First-principles data

Au1 F5 Pd1 (space group C2/c)
functional: HSE06 hybrid DFT
calculated band gap: 1.7 eV

amorphous Ta53Zr47
functional: r2SCAN meta-GGA
remark: a learned potential made the glass; some cells are partly ordered; this method failed its lab check
total thermal conductivity at 300 K: 5.74 W/(m K)
electronic thermal conductivity at 300 K: 5.25 W/(m K)
vibrational thermal conductivity at 300 K: 0.49 W/(m K)